Calculated properties

rock-salt titanium(III) nitride (space group Fm3̄m) by rev-vdW-DF2 => density of states within about 0.2 eV of the Fermi level 0.421 states/eV per atom, mean Fermi velocity 7.047 10⁵ m/s
Tl2BiCu3Se4 (space group P-1) by r²SCAN+rVV10 => energy above competing phases 42 meV/atom
NiPdTe (space group Pnma) by r²SCAN, from the optical spectrum => plasma energy of the free electrons 3.66 eV
calcite calcium carbonate, +1.6% biaxial strain in the (0001) plane, other dimensions held by PW91 => energy relative to the unstrained cell 3.983 meV/atom, mean in-plane stress, positive in tension 3.034 GPa
Si–30% Ge alloy with Ga and P concentrations of 10^19.6 and 10^16 cm⁻³ respectively, grown at 900 °C under a hydrogen partial pressure of 10^0 bar and post-annealed at 625 °C by r²SCAN => log10 of the holes per cm³ 19.60, acceptor level 0.0304 eV, log10 of the solubility per cm³ 20.50, supersaturation -0.383 eV
CdAl₂SiAs₄ (space group I4̄2m) by DFT (PBE) => volume 24.0 Å³/atom
zircon-type hafnium(IV) silicate, neutral Hf vacancy (V_Hf), 36-atom cell, from the pure elements by r²SCAN+D3(BJ) (remark: doubtful: it includes the strain energy of another functional's geometry) => formation energy 19.33 eV
CaCu5-type YCu₅ by DFT (PBEsol) => density of states within about 0.2 eV of the Fermi level 0.524 states/eV per atom, shear modulus (Hill average) 50.66 GPa, Young's modulus (Hill average) 134.1 GPa, elastic constant C11 185.8 GPa, elastic constant C12 89.96 GPa, elastic constant C13 92.85 GPa
NaAg₂PS₄ (space group I4̄2m) by r²SCAN+rVV10 => magnetic moment 0.00 μB/atom
Li₅Ir₂AlSi₂ (space group R3m) by DFT (r2SCAN) => volume 13.2 Å³/atom
LuPaIr₂ (space group P2₁/c) by DFT (r2SCAN) => magnetic moment 0.00 μB/atom
double perovskite strontium copper tungstate by DFT (r2SCAN) => density 6.94 g/cm³